## hexagonal La₃RhGa₃Sn₂ [P6̄2m]
r²SCAN results
D(EF) with spin-orbit interaction: 0.42 per eV per atom

## orthorhombic Ca₃Cu₉Al₂ [Immm]
r²SCAN results
average QTAIM atomic volume of Ca: 14.6 Å3
average QTAIM atomic volume of Cu: 19.3 Å3
average QTAIM atomic volume of Al: 11.5 Å3

## orthorhombic Mg₃RhSn [Cmcm]
r²SCAN results
bulk modulus B: 73 GPa

## triclinic RbSbBrF₃ [P1̄], point defect Sn_Sb
r²SCAN with HSE06 band edges results
number of unpaired spins in charge state +1: 0.00
number of unpaired spins in charge state 0: 1
number of unpaired spins in charge state -1: 0.00

## tetragonal Ti₄Ni₄Si₇ [I4/mmm]
r²SCAN results
CIE L*: 76
a* value: 0.00
b* coordinate in CIELAB colour space: 6
C* (CIELAB color): 6

## tetragonal LaNbRu₂ [P4/mmm]
r²SCAN results
ρλ figure of merit along the worst transport axis: 11.0 ×10⁻¹⁶ Ω m²

## orthorhombic Ir₂FeSi [Cmcm]
HSE results
calculated energy band gap: 0.00 eV

## hexagonal LaIr₂P [P6₂22]
r²SCAN results
electronic density of states at the Fermi level N(EF): 0.25 per eV per atom

## orthorhombic Cs₂Au₂VTe₄ [C222]
HSE results
calculated lowest direct bandgap: 1.06 eV

## Y4PtTe2S [P2/m]
r²SCAN+rVV10 results
number of 5p electrons per tellurium atom in filled states: 4.6
centre of gravity of the occupied Te 5p states with respect to the Fermi energy: -3.88 eV
number of 3p electrons per sulfur atom in filled states: 4.7
centre of gravity of the occupied S 3p states with respect to the Fermi energy: -5.10 eV

## monoclinic SrPd₂S₄ [P2₁/m]
r²SCAN results
volume: 21.2 Å3/atom

## triclinic C₈H₁₅NO₂ [P1̄]
r²SCAN+rVV10 results
modulus of rigidity: 8.8 GPa
Young's modulus: 22.6 GPa
Poisson's ratio: 0.28
volumetric mass density: 1.38 g/cm³
bulk modulus: 16.2 GPa
universal anisotropy index A^U: 1.1